First-principles data

Q: What does isotropic Eliashberg theory in r2SCAN give for Nb₄As₃N in P6₃/mmc, no. 194 (spin-orbit: if heavy)?
A: The T_c from the isotropic Eliashberg equations using r2SCAN with any SOC correction applied is 0.9 K.

Task: estimate the isotropic Eliashberg theory in r2SCAN result for Rh₂Zn₃ in I4/mmm, no. 139 (spin-orbit: if heavy).
Answer: T_c from the isotropic Eliashberg equations using r2SCAN with any SOC correction applied 0.0 K

Task: estimate the Eliashberg theory (on r2SCAN's linear response, with PBEsol's spin-orbit correction) result for Nb₂Pb₂Te in P4/nmm, no. 129 (spin-orbit: if heavy).
Answer: T_c from the isotropic Eliashberg equations using r2SCAN with any SOC correction applied 4.3 K, anisotropic Eliashberg Tc with the r2SCAN functional (incl. SOC correction, if any) 4.9 K, EPC constant λ 0.90, α²F-weighted log-average phonon energy from r2SCAN, including any correction for SOC 8.3 meV, r2SCAN electronic specific heat coefficient γ, including any spin-orbit correction 11.45 mJ/(mol K²) and r2SCAN London penetration depth λ_L in the clean limit, including any SOC correction 87 nm

Q: What does isotropic Eliashberg theory in r2SCAN give for Y₂Tc₃Si in P6₃/mmc, no. 194 (spin-orbit: if heavy)?
A: The T_c from the isotropic Eliashberg equations using r2SCAN with any SOC correction applied is 1.3 K.

Task: estimate the isotropic Eliashberg theory in r2SCAN result for Nb₂CH in R-3m, no. 166 (spin-orbit: if heavy).
Answer: T_c from the isotropic Eliashberg equations using r2SCAN with any SOC correction applied 2.2 K

Q: What does isotropic Eliashberg theory in r2SCAN give for Mg6B2N in P-6m2 (spin-orbit: if heavy)?
A: The T_c from the isotropic Eliashberg equations using r2SCAN with any SOC correction applied is 5.7 K.